{"compound": "Cu2HgSiTe2Se2", "space_group": "C2", "method": "r²SCAN+rVV10", "volume of the unit cell [Å³]": 396.5, "number of atoms in the cell": 16, "volume per atom [Å³]": 24.78}